First-principles data

formula & symmetry & system & method & remark & result & experimental value \\
\hline
orthorhombic CdK$_2$Pb & Cmcm, orthorhombic & - & HSE06 + SOC & - & intrinsic electrical conductivity divided by the relaxation time at room temperature 0.0039 ×10¹⁸ per Ω m s; intrinsic electrical conductivity divided by the relaxation time at 600 K 0.35 ×10¹⁸ per Ω m s; intrinsic electrical conductivity divided by the relaxation time at 900 K 2.0 ×10¹⁸ per Ω m s & - \\
α-iron tetraphosphide & - & - & B3LYP & - & theoretical smallest direct gap 2.36 eV & band gap 0.32 eV (monoclinic, 300 K, thermal gap, twice the resistivity activation energy, resistivity vs temperature) \\
scheelite-type CaWO$_4$(001) covered by Pt(111) & - & - & r2SCAN+rVV10 with HSE06 band edges & - & Schottky barrier to the conduction band 1.79 eV & - \\
orthorhombic AgBr$_2$ILi$_2$ & Cmc2$_1$, orthorhombic & - & DFT-HSE06 & - & theoretical energy gap 4.2 eV & - \\
kesterite Cu2ZnGeS4 & I-4 & - & r2SCAN + SOC & The undoped crystal's own electrons and holes change the coefficient by 10 μV/K or more up to 10¹⁸ per cm³ at 900 K, and the second set's often at heavier doping and lower temperature too. Those values hang on the gap, and on giving electrons and holes the same relaxation time. r2SCAN usually makes a gap too narrow. HSE06 gives these bands a gap of 1.91 eV & Seebeck coefficient along a at zero doping and T = 600 K -526 uV/K; Seebeck coefficient along a at zero doping and T = 900 K -329 uV/K; thermoelectric power of the undoped crystal parallel to the c axis at 600 K -439 uV/K; thermoelectric power of the undoped crystal parallel to the c axis at 900 K -199 uV/K & - \\
orthorhombic cobalt monosilicide & Immm, orthorhombic & sheared by +2.25% between the [010] and [001] axes & DFT-PBEsol & - & lowest zone-center optical phonon frequency (negative if imaginary) 173.4 cm-1 & - \\
cubic EuFeH$_6$Na & F$\bar{4}$3m, cubic & - & r2SCAN shifted to the HSE06 gap & - & η$_{max}$ of an ideal 0.5 μm thick solar cell (direct transitions only) 23.3 % & - \\
tetragonal barium triselenide & P$\bar{4}$2$_1$m, tetragonal & - & DFT-PBEsol & - & lowest zone-center optical phonon frequency (negative if imaginary) 59.39 cm-1 & - \\